La2ScCu2 (P4/mbm) was studied in r²SCAN, where its plasma frequency equals 2.84 eV, its root-mean-square Fermi velocity equals 2.73 ×10⁵ m/s, its ρ_0 × λ equals 17.7 ×10⁻¹⁶ Ω m², its smallest intraband plasma frequency equals 2.77 eV, its largest intraband plasma frequency equals 2.98 eV and its ρ_0λ along the best axis equals 15.5 ×10⁻¹⁶ Ω m². Within r²SCAN, SrPt2Al3 (C2/m) is found to have a plasma frequency of 3.85 eV, a root-mean-square Fermi velocity of 5.84 ×10⁵ m/s, a ρ_0 × λ of 20.4 ×10⁻¹⁶ Ω m², a smallest intraband plasma frequency of 2.38 eV, a largest intraband plasma frequency of 5.18 eV and a ρ_0λ along the best axis of 11.9 ×10⁻¹⁶ Ω m². Ca4Pd4Ge3 (C2/c) was studied in r²SCAN, where its plasma frequency equals 2.64 eV, its root-mean-square Fermi velocity equals 3.81 ×10⁵ m/s, its ρ_0 × λ equals 29.1 ×10⁻¹⁶ Ω m², its smallest intraband plasma frequency equals 2.29 eV, its largest intraband plasma frequency equals 3.10 eV and its ρ_0λ along the best axis equals 21.4 ×10⁻¹⁶ Ω m². Within r²SCAN, SrAg4Au (F-43m) is found to have a plasma frequency of 4.76 eV, a root-mean-square Fermi velocity of 6.74 ×10⁵ m/s and a ρ_0 × λ of 17.3 ×10⁻¹⁶ Ω m². Nb2FeRu5B2 (P4/mbm) was studied in r²SCAN, where its plasma frequency equals 3.15 eV, its root-mean-square Fermi velocity equals 3.37 ×10⁵ m/s, its ρ_0 × λ equals 17.8 ×10⁻¹⁶ Ω m², its smallest intraband plasma frequency equals 2.19 eV, its largest intraband plasma frequency equals 4.48 eV and its ρ_0λ along the best axis equals 9.63 ×10⁻¹⁶ Ω m². Within r²SCAN, Pd2Pt3Cu4 (C2/m) is found to have a plasma frequency of 4.05 eV, a root-mean-square Fermi velocity of 3.49 ×10⁵ m/s, a ρ_0 × λ of 12.8 ×10⁻¹⁶ Ω m², a smallest intraband plasma frequency of 3.52 eV, a largest intraband plasma frequency of 4.54 eV and a ρ_0λ along the best axis of 11.4 ×10⁻¹⁶ Ω m². Within r²SCAN, Sr5Ga2Bi (I4/mcm) is found to have a plasma frequency of 1.67 eV, a root-mean-square Fermi velocity of 3.20 ×10⁵ m/s, a ρ_0 × λ of 61.9 ×10⁻¹⁶ Ω m², a smallest intraband plasma frequency of 1.44 eV, a largest intraband plasma frequency of 1.77 eV and a ρ_0λ along the best axis of 53.4 ×10⁻¹⁶ Ω m². La2Au4Sn3Ge (P-4m2) was studied in r²SCAN, where its plasma frequency equals 4.07 eV, its root-mean-square Fermi velocity equals 6.40 ×10⁵ m/s, its ρ_0 × λ equals 20.8 ×10⁻¹⁶ Ω m², its smallest intraband plasma frequency equals 3.16 eV, its largest intraband plasma frequency equals 4.45 eV and its ρ_0λ along the best axis equals 17.7 ×10⁻¹⁶ Ω m². Within r²SCAN, SrPd2Al3 (P6/mmm) is found to have a plasma frequency of 4.13 eV, a root-mean-square Fermi velocity of 5.34 ×10⁵ m/s, a ρ_0 × λ of 17.3 ×10⁻¹⁶ Ω m², a smallest intraband plasma frequency of 3.54 eV, a largest intraband plasma frequency of 5.11 eV and a ρ_0λ along the best axis of 13.0 ×10⁻¹⁶ Ω m². Ca2Mg2Zn (Cmc21) was studied in r²SCAN, where its plasma frequency equals 3.44 eV, its root-mean-square Fermi velocity equals 4.54 ×10⁵ m/s, its ρ_0 × λ equals 20.2 ×10⁻¹⁶ Ω m², its smallest intraband plasma frequency equals 2.18 eV, its largest intraband plasma frequency equals 4.03 eV and its ρ_0λ along the best axis equals 14.7 ×10⁻¹⁶ Ω m². Hf2TiNi2Pd2As4 (Pm) was studied in r²SCAN, where its plasma frequency equals 0.80 eV, its root-mean-square Fermi velocity equals 2.28 ×10⁵ m/s, its ρ_0 × λ equals 186 ×10⁻¹⁶ Ω m², its smallest intraband plasma frequency equals 0.61 eV, its largest intraband plasma frequency equals 1.02 eV and its ρ_0λ along the best axis equals 117 ×10⁻¹⁶ Ω m². Cu4Au4In (I4/m) was studied in r²SCAN, where its plasma frequency equals 6.69 eV, its root-mean-square Fermi velocity equals 10.8 ×10⁵ m/s, its ρ_0 × λ equals 12.5 ×10⁻¹⁶ Ω m², its smallest intraband plasma frequency equals 5.84 eV, its largest intraband plasma frequency equals 8.13 eV and its ρ_0λ along the best axis equals 8.63 ×10⁻¹⁶ Ω m². Pd8In2Ge (Immm) was studied in r²SCAN, where its plasma frequency equals 4.86 eV, its root-mean-square Fermi velocity equals 6.46 ×10⁵ m/s, its ρ_0 × λ equals 14.6 ×10⁻¹⁶ Ω m², its smallest intraband plasma frequency equals 4.11 eV, its largest intraband plasma frequency equals 5.34 eV and its ρ_0λ along the best axis equals 12.7 ×10⁻¹⁶ Ω m². Within r²SCAN, ScZrPdPt (F-43m) is found to have a plasma frequency of 5.26 eV, a root-mean-square Fermi velocity of 4.95 ×10⁵ m/s and a ρ_0 × λ of 9.04 ×10⁻¹⁶ Ω m². Ca6Pd3Cu (P21/m) was studied in r²SCAN, where its plasma frequency equals 2.27 eV, its root-mean-square Fermi velocity equals 3.32 ×10⁵ m/s, its ρ_0 × λ equals 34.1 ×10⁻¹⁶ Ω m², its smallest intraband plasma frequency equals 2.04 eV, its largest intraband plasma frequency equals 2.40 eV and its ρ_0λ along the best axis equals 31.5 ×10⁻¹⁶ Ω m². Fe3Ir (P63/mmc) was studied in r²SCAN, where its plasma frequency equals 3.13 eV, its root-mean-square Fermi velocity equals 2.52 ×10⁵ m/s, its ρ_0 × λ equals 13.5 ×10⁻¹⁶ Ω m², its smallest intraband plasma frequency equals 2.94 eV, its largest intraband plasma frequency equals 3.49 eV and its ρ_0λ along the best axis equals 12.1 ×10⁻¹⁶ Ω m². Within r²SCAN, Ni3Au2Zn4 (C2/m) is found to have a plasma frequency of 5.51 eV, a root-mean-square Fermi velocity of 6.13 ×10⁵ m/s, a ρ_0 × λ of 10.5 ×10⁻¹⁶ Ω m², a smallest intraband plasma frequency of 4.76 eV, a largest intraband plasma frequency of 6.18 eV and a ρ_0λ along the best axis of 8.97 ×10⁻¹⁶ Ω m². Within r²SCAN, MgCoRhGa (F-43m) is found to have a plasma frequency of 4.68 eV, a root-mean-square Fermi velocity of 6.61 ×10⁵ m/s and a ρ_0 × λ of 15.0 ×10⁻¹⁶ Ω m². ScCuGe2 (Cmcm) was studied in r²SCAN, where its plasma frequency equals 4.16 eV, its root-mean-square Fermi velocity equals 5.97 ×10⁵ m/s, its ρ_0 × λ equals 18.4 ×10⁻¹⁶ Ω m², its smallest intraband plasma frequency equals 2.79 eV, its largest intraband plasma frequency equals 5.28 eV and its ρ_0λ along the best axis equals 12.2 ×10⁻¹⁶ Ω m². Within r²SCAN, Mg2IrAu (I4/mmm) is found to have a plasma frequency of 6.58 eV, a root-mean-square Fermi velocity of 10.6 ×10⁵ m/s, a ρ_0 × λ of 12.5 ×10⁻¹⁶ Ω m², a smallest intraband plasma frequency of 6.18 eV, a largest intraband plasma frequency of 7.29 eV and a ρ_0λ along the best axis of 9.51 ×10⁻¹⁶ Ω m². NbRh2Pt6 (P42/mnm) was studied in r²SCAN, where its plasma frequency equals 4.87 eV, its root-mean-square Fermi velocity equals 3.79 ×10⁵ m/s, its ρ_0 × λ equals 9.08 ×10⁻¹⁶ Ω m², its smallest intraband plasma frequency equals 4.73 eV, its largest intraband plasma frequency equals 4.94 eV and its ρ_0λ along the best axis equals 8.65 ×10⁻¹⁶ Ω m². Within r²SCAN, La2Mg3Cu9 (C222) is found to have a plasma frequency of 3.84 eV, a root-mean-square Fermi velocity of 4.70 ×10⁵ m/s, a ρ_0 × λ of 17.0 ×10⁻¹⁶ Ω m², a smallest intraband plasma frequency of 3.57 eV, a largest intraband plasma frequency of 4.17 eV and a ρ_0λ along the best axis of 14.0 ×10⁻¹⁶ Ω m². CrMn2Co (Fm-3m) was studied in r²SCAN, where its plasma frequency equals 3.56 eV, its root-mean-square Fermi velocity equals 4.16 ×10⁵ m/s, its ρ_0 × λ equals 17.4 ×10⁻¹⁶ Ω m² and its current spin polarization equals 100 %. SrCaInGa (F-43m) was studied in r²SCAN, where its plasma frequency equals 5.08 eV, its root-mean-square Fermi velocity equals 7.60 ×10⁵ m/s and its ρ_0 × λ equals 15.6 ×10⁻¹⁶ Ω m².